Simulation summary

CdGeAsP in I212121, #24, H interstitial / HSE06 / E(0/+) - E_VBM 1.05 eV / donor ionization energy (0/+) 0.00 eV
4H-ZnS in P63mc, F on S's site, site 2b at 1/3 2/3 0.44 / r2SCAN with HSE06 band edges / E(−/+) - E_VBM 2.56 eV / E_CBM - E(−/+) 0.84 eV
wurtzite AlN in P63mc, Ge on Al's site next to Li on Al's site / PBE0 (remark: at or just beyond a band edge in HSE06) / E(3−/−) - E_VBM 6.04 eV / E_CBM - E(3−/−) 0.28 eV
Ga5P3Se3 in Pmm2, #25, H interstitial / HSE06 / E(−/+) - E_VBM 1.36 eV / E_CBM - E(−/+) 0.23 eV